First-principles data

r2SCAN+rVV10 with HSE06 band edges run on Cu(100)–1L-HfS2 interface (remark: this method failed a lab check: a barrier's change between two contacts, against spectra) finished: φ_Bn = 0.278 eV, φ_Bp = 1.775 eV
r2SCAN+rVV10 with HSE06 band edges run on SrTl(110) [Pm-3m] on top of CaO(100) [Fm-3m] (remark: this method failed a lab check: a barrier's change between two metals on one substrate) finished: φ_Bn = 1.72 eV, φ_Bp = 3.59 eV
r2SCAN+rVV10 with HSE06 band edges run on Bi4Se3(0001) [R-3m] on top of Cu2SiS3(010) [Cc] (remark: this method failed a lab check: a barrier's change between two metals on one substrate) finished: φ_Bn = 1.66 eV, φ_Bp = 0.849 eV
r2SCAN+rVV10 with HSE06 band edges run on I4/mmm TiH2(101) on Fd-3m Si(100) (remark: this method failed a lab check: a barrier's change between two metals on one substrate) finished: φ_Bn = 0.55 eV, φ_Bp = 0.57 eV
r2SCAN+rVV10 with HSE06 band edges run on Os(0001)–1L-α-In2Se3 (octahedral In down) interface (remark: the sheet didn't stay whole; this method failed a lab check: a barrier's change between two contacts, against spectra) finished: φ_Bn = -0.17 eV, φ_Bp = 1.708 eV
r2SCAN+rVV10 with HSE06 band edges run on Td-MoTe2–1L-ZrS3 interface (remark: this method failed a lab check: a barrier's change between two contacts, against spectra) finished: φ_Bn = 0.255 eV, φ_Bp = 1.77 eV
r2SCAN+rVV10 with HSE06 band edges run on Cu(111) [Fm-3m] on top of GaP(111)B [F-43m] (remark: this method failed a lab check: a barrier's change between two metals on one substrate) finished: φ_Bn = 1.33 eV, φ_Bp = 0.88 eV; vs experiment: Cu on GaP: Schottky barrier for electrons 1.2 eV (300 K, n-type)
r2SCAN with hybrid band edges run on a-Si0.7Al0.3O1.59N0.18 in contact with 1L-MoS2 (remark: a learned potential made the glass; this method failed its lab check) finished: conduction-band offset ΔE_c (Si0.7Al0.3O1.59N0.18 relative to MoS2) = 2.873 eV, valence-band offset ΔE_v (barrier for holes) = 3.122 eV
r2SCAN+rVV10 with HSE06 band edges run on film of In(101) on corundum-structured Ga2O3(11−20) finished: φ_Bn = 0.39 eV
r2SCAN+rVV10 with HSE06 band edges run on CuAu3(100) [Pm-3m] on top of MgO(100) [Fm-3m] (remark: this method failed a lab check: a barrier's change between two metals on one substrate) finished: φ_Bn = 3.64 eV, φ_Bp = 3.05 eV
r2SCAN with HSE06 band edges run on diamond(100) contacted by Nb6C5 (remark: this method failed its lab check) finished: φ_Bn = 4.09 eV, φ_Bp = 1.20 eV
r2SCAN with HSE06 band edges run on PtBi2 on InAlP2(110) (remark: this method failed its lab check) finished: φ_Bn = 1.39 eV, φ_Bp = 0.85 eV
r2SCAN+rVV10 with HSE06 band edges run on PdSi(101) [Pnma] on top of KTaO3(110) [Pm-3m], fit 2 (remark: this method failed a lab check: a barrier's change between two metals on one substrate) finished: φ_Bn = -0.220 eV, φ_Bp = 3.65 eV
r2SCAN+rVV10 with HSE06 band edges run on TaN(10-10) [P-6m2] on top of HfO2(11-1) [P2_1/c] (remark: this method failed a lab check: a barrier's change between two metals on one substrate) finished: φ_Bn = 2.99 eV, φ_Bp = 2.67 eV
r2SCAN with HSE06 band edges run on Si(100) contacted by GdSi, with segregated Al (remark: this method failed its lab check; 4f levels left out) finished: φ_Bn = 0.40 eV, φ_Bp = 0.72 eV
r2SCAN+rVV10 with HSE06 band edges run on Ru2B3(10-11) [P6_3/mmc] on top of SrSe(100) [Fm-3m] (remark: this method failed a lab check: a barrier's change between two metals on one substrate) finished: φ_Bn = 1.48 eV, φ_Bp = 1.46 eV
r2SCAN with HSE06 band edges run on Ni3Sn4 on GaN(000-1) (remark: this method failed its lab check) finished: φ_Bn = 1.44 eV, φ_Bp = 1.72 eV
r2SCAN+rVV10 with HSE06 band edges run on Ag(100) [Fm-3m] on top of LaCuOSe(102) [P4/nmm] (remark: this method failed a lab check: a barrier's change between two metals on one substrate) finished: φ_Bn = 1.62 eV, φ_Bp = 1.00 eV
r2SCAN with HSE06 band edges run on 6H-SiC(000-1) contacted by AuSn (remark: this method failed its lab check) finished: φ_Bn = 1.63 eV, φ_Bp = 1.28 eV
r2SCAN+rVV10 with HSE06 band edges run on ZrB2(10-11) [P6/mmm] on top of MgO(100) [Fm-3m] (remark: this method failed a lab check: a barrier's change between two metals on one substrate) finished: φ_Bn = 3.06 eV, φ_Bp = 3.63 eV
r2SCAN+rVV10 with HSE06 band edges run on P4/mmm MnGa(101) on Fm-3m Na2S(111) (remark: this method failed a lab check: a barrier's change between two metals on one substrate) finished: φ_Bn = 1.29 eV, φ_Bp = 2.29 eV
r2SCAN with HSE06 band edges run on AlGaAs2(110) contacted by Zr2Pd (remark: this method failed its lab check) finished: φ_Bn = 0.59 eV, φ_Bp = 1.15 eV
r2SCAN+rVV10 with HSE06 band edges run on film of CuZn(110) on BAs(110) finished: φ_Bn = 1.54 eV
r2SCAN+rVV10 with HSE06 band edges run on YZn(100) [Pm-3m] on top of CdTe(110) [F-43m] (remark: this method failed a lab check: a barrier's change between two metals on one substrate) finished: φ_Bn = 0.19 eV, φ_Bp = 1.10 eV
r2SCAN with HSE06 band edges run on ZrSi on CdSe(10-10) (remark: this method failed a lab check: a barrier's change between two contacts on one III–V crystal; this method failed a lab check: a barrier's change between two nitrides or other such compounds on Si or Ge) finished: φ_Bn = -0.29 eV, φ_Bp = 1.70 eV
r2SCAN+rVV10 with HSE06 band edges run on Cu3Ge(001) [Pmmn] on top of TeO2(101) [P4_12_12] (remark: this method failed a lab check: a barrier's change between two metals on one substrate) finished: φ_Bn = 1.47 eV, φ_Bp = 2.65 eV
r2SCAN+rVV10 with HSE06 band edges run on P4/mmm FePt(001) on Pnnm RuP2(101) (remark: this method failed a lab check: a barrier's change between two metals on one substrate) finished: φ_Bn = 0.414 eV, φ_Bp = 0.632 eV
r2SCAN+rVV10 with HSE06 band edges run on TbZn(111) [Pm-3m] on top of Cs2PtC2(10-10) [P-3m1] (remark: this method failed a lab check: a barrier's change between two metals on one substrate; 4f levels left out) finished: φ_Bn = 0.00332 eV, φ_Bp = 1.51 eV
r2SCAN with HSE06 band edges run on CdZnTe2(001) contacted by Ag3In (remark: this method failed its lab check) finished: φ_Bn = 0.68 eV, φ_Bp = 0.80 eV
r2SCAN with HSE06 band edges run on Ti5Si3 on diamond(111) (remark: this method failed its lab check) finished: φ_Bn = 4.14 eV, φ_Bp = 1.16 eV
r2SCAN+rVV10 with HSE06 band edges run on FeRh(100) [Pm-3m] on top of CaO(100) [Fm-3m] (remark: this method failed a lab check: a barrier's change between two metals on one substrate) finished: φ_Bn = 2.48 eV, φ_Bp = 2.83 eV
r2SCAN with hybrid band edges run on amorphous Si1O1.45N0.36 on Si3Ge (remark: a learned potential made the glass; this method failed its lab check) finished: conduction-band offset ΔE_c (Si1O1.45N0.36 relative to Si3Ge) = 3.09 eV, valence-band offset ΔE_v (barrier for holes) = 3.392 eV